| compound | space group | theory | remark | result |
|---|---|---|---|---|
| V-Fe-Al compound V3Fe3Al2 | R3m | DFT-r2SCAN | - | stiffness coefficient c11 344 GPa; stiffness coefficient c12 97.1 GPa; stiffness coefficient c13 99.1 GPa; stiffness coefficient c33 355 GPa; stiffness coefficient c44 127 GPa; stiffness coefficient c14 -9.5 GPa |
| SnGe4O9 | C2 | DFT-r2SCAN | elastically unstable | stiffness coefficient c11 158 GPa; stiffness coefficient c12 55.2 GPa; stiffness coefficient c13 86.0 GPa; stiffness coefficient c22 137 GPa; stiffness coefficient c23 73.6 GPa; stiffness coefficient c33 237 GPa |
| Sr3Al4Si2 | C2/m | DFT-r2SCAN | - | stiffness coefficient c11 87.4 GPa; stiffness coefficient c12 24.6 GPa; stiffness coefficient c13 26.0 GPa; stiffness coefficient c22 133 GPa; stiffness coefficient c23 30.1 GPa; stiffness coefficient c33 104 GPa |
| Mg2AgGe2 (magnesium silver germanide) | P4/mbm | DFT-r2SCAN | - | stiffness coefficient c11 96.7 GPa; stiffness coefficient c12 73.1 GPa; stiffness coefficient c13 38.2 GPa; stiffness coefficient c33 114 GPa; stiffness coefficient c44 17.5 GPa; stiffness coefficient c66 36.3 GPa |
| ScCrV2O6 | P1 | r2SCAN+U | - | stiffness coefficient c44 108 GPa; stiffness coefficient c55 90.4 GPa; stiffness coefficient c66 91.6 GPa; stiffness coefficient c14 3.0 GPa; stiffness coefficient c15 7.9 GPa; stiffness coefficient c16 -13.0 GPa |
| SiSe | C2 | r2SCAN+rVV10 | - | stiffness coefficient c11 70.2 GPa; stiffness coefficient c12 23.0 GPa; stiffness coefficient c13 19.3 GPa; stiffness coefficient c22 94.8 GPa; stiffness coefficient c23 3.8 GPa; stiffness coefficient c33 21.7 GPa |
| Mg-Rh-In compound Mg2Rh3In | Cmmm | DFT-r2SCAN | - | stiffness coefficient c11 256 GPa; stiffness coefficient c12 73.8 GPa; stiffness coefficient c13 106 GPa; stiffness coefficient c22 246 GPa; stiffness coefficient c23 105 GPa; stiffness coefficient c33 222 GPa |
| Ti6Al2O (titanium aluminum oxide) | P-3m1 | DFT-r2SCAN | - | stiffness coefficient c11 203 GPa; stiffness coefficient c12 141 GPa; stiffness coefficient c13 71.4 GPa; stiffness coefficient c33 285 GPa; stiffness coefficient c44 73.7 GPa; stiffness coefficient c14 -36.0 GPa |